Simulation summary

ScZr₅Zn₄ in P4/mmm, no. 123; DFT-r2SCAN; ε″ (interband, 0.5 eV) 65; ε″ (interband, 0.75 eV) 45; ε″ (interband, 1 eV) 36; ε″ (interband, 1.25 eV) 25; ε″ (interband, 1.5 eV) 23; ε″ (interband, 2 eV) 25
ordered Cd₀.₂₅Zn₀.₇₅Se in P-4m2, no. 115, substitutional In on the Cd site (In_{Cd}), in the growth that favours it most; r2SCAN+rVV10 with HSE06 band edges; formation energy for EF in the middle of the band gap -0.08 eV
Sr3Ni2O6 in R-3c; r2SCAN+U; E_hull 0.0 meV per atom; theoretical density 5.65 g/cm³
Fe₇Ga₃ in C2/m, no. 12; DFT-r2SCAN (remark: metallic, and in good metals electrons carry most of the heat); bulk modulus divided by modulus of rigidity 3.08; longitudinal acoustic velocity 5.20 km/s; transverse sound velocity 2.48 km/s; average sound velocity 2.78 km/s; θD 359 K; κ_min 1.1 W/(m K)
NbMo₃Se₇Te in P3m1, no. 156, at 4.5 GPa; rVV10 (remark: without LO-TO splitting); maximum zone-center phonon frequency (no LO-TO splitting) 327 cm^-1
Li₃Mn₄Fe₂O₁₂ in P-1, no. 2; DFT-r2SCAN; bulk modulus B 135 GPa
Ta₂Co₃Ni₂ in C2/m, no. 12; DFT-r2SCAN; magnitude of CQ(Ni) 9.44 MHz; maximum nickel nuclear quadrupole resonance (NQR) frequency 4.77 MHz
MnFeS3 in P21/m, (010) surface, 6.5 Å film; DFT-PBEsol (remark: doubtful); work function φ 5.33 eV
AlSi4C4N in R3m; DFT-HSE06; formation energy -0.49 eV/atom
Tl2GeO3 in Pnma; DFT-r2SCAN; modulus of elasticity in shear 13 GPa; elastic modulus 32 GPa
KNdPdO₃ in C2/m, no. 12; r2SCAN + SOC (remark: The undoped crystal's own electrons and holes change the coefficient by 10 μV/K or more up to 10¹⁸ per cm³ at 600 K and up to 10²⁰ at 900 K, and the second set's often at heavier doping and lower temperature too. Those values, of which some even have their sign reversed, hang on the gap, and on giving electrons and holes the same relaxation time. r2SCAN usually makes a gap too narrow. In the DFT code and without spin-orbit coupling, HSE06 gives these bands a gap of 2.35 eV); intrinsic thermopower at 600 K with a scattering rate proportional to the density of states -750 uV/K; intrinsic thermopower at 900 K with a scattering rate proportional to the density of states -524 uV/K
Sr₆BiSb₂As in P2₁/c, no. 14; r2SCAN+rVV10 shifted to the HSE06 gap; refractive index in the long-wavelength limit 2.84; electronic contribution to the dielectric constant 8.09; RI at 589 nm 3.59; birefringence in the long-wavelength limit 0.072; birefringence (λ = 589 nm) 0.310; direct-transition absorption onset at α = 1 × 10⁴ cm⁻¹ 1.37 eV
PtPdTeSe3 in Pc, neutral Pd interstitial, 24-atom cell, from the pure elements; DFT-PBEsol; defect formation energy 0.33 eV
CuSbTeO6 in P-31c; r2SCAN+U; interband absorption edge 0.60 eV; opaque-surface solar absorptance α_sol 86 %; visible light transmittance of a 10 nm film 80 %; hyperbolic bandwidth 0.00 eV; average interband dielectric loss factor ε″ over the 800–2500 nm band 1.4
GeS₃ in P1, no. 1; r2SCAN+rVV10; V/N 25.8 Å³ per atom
NdNiAl in P-62m; DFT-r2SCAN; ε″ (interband, 3 eV) 14; ε″ (interband, 5 eV) 7.5